First-principles data

Within optPBE-vdW, CGe4 [R3m] ((0001) biaxial strain, ε = +1%) is found to have a DOS within ~0.2 eV of EF of 0.109 states/eV per atom. Within r2SCAN, LiC2HO2 [P-1] (-1.5% uniaxial strain along [100]) is found to have a static relative permittivity of 4. Ba3MgIn2 [P4/mmm] was studied in r2SCAN, where its ħω_p equals 3.40 eV, its √⟨v_F²⟩ equals 4.72 ×10⁵ m/s, its bulk resistivity × electron mean free path equals 21.4 ×10⁻¹⁶ Ω m², its minimum plasma energy ħω_p equals 2.83 eV, its maximum plasma energy ħω_p equals 3.65 eV and its ρλ product along the best axis equals 18.7 ×10⁻¹⁶ Ω m². LaZrSn [I4/mmm] was studied in r2SCAN, where its free-carrier plasma energy without interband screening equals 2.59 eV, its lowest unscreened intraband plasma energy over electric-field directions equals 1.53 eV, its energy of the lowest plasmon mode equals 13.42 eV, its solar absorptance at zero transmittance equals 52 %, its light transmittance τv of a 10 nm layer equals 32 % and its hyperbolic window width equals 0.00 eV.